At the r2SCAN level, Rb2MoAs2O9 (P-1, #2) shows a volume of the unit cell (28 atoms) of 477.1 Å³.
According to r2SCAN, CaIrSn5 (P4/mmm) has a volume of the unit cell (Z = 1) of 170.5 Å³.
According to r2SCAN, EuSn(AsO4)2 (C2/m, #12) has a volume of the unit cell of 341.5 Å³ and a number of formula units Z of 2.
At the r2SCAN level, ordered Ba0.5Ca0.5CdSnP2 (R3m, #160) shows a volume of the unit cell (hexagonal axes, 30 atoms) of 755.7 Å³ and a volume per atom of 25.19 Å³.
At the LDA level, Ga2Te5 (C2/m) shows a volume of the unit cell of 409.9 Å³ and a number of atoms in the cell of 14.
At the r2SCAN level, CaGeN2 (Pna21) shows a volume of the unit cell (16 atoms) of 217.1 Å³.
According to r²SCAN+rVV10, Ag6SnTe4 (Fmm2, #42) has a volume of the unit cell of 1103 Å³, a number of formula units Z of 4 and a volume per atom of 25.06 Å³.
According to PBEsol, BaCaIrAgN (Imma) has a volume of the unit cell (Z = 4) of 432.3 Å³ and a volume per atom of 21.61 Å³.
At the vdW-DF-C09 level, CdRhF6 (R-3) shows a volume of the unit cell (hexagonal axes, Z = 3) of 302.0 Å³.
According to r2SCAN, BeZn4S3Se2 (R3m) has a volume of the unit cell (hexagonal axes, 30 atoms) of 593.8 Å³ and a volume per atom of 19.79 Å³.
According to rVV10, Li2CdZnSb2 (R3m, #160) has a volume of the unit cell (hexagonal axes) of 431.9 Å³ and a number of formula units Z of 3.
At the r2SCAN level, Ti4CoAg (P4/mmm, #123) shows a volume of the unit cell (Z = 1) of 94.55 Å³ and a volume per atom of 15.76 Å³.